Ag2CrNiO4 [C2/c] was studied in PBE+U (remark: another spin order may be lower), where its magnetic moment equals 4.0 μB per formula unit.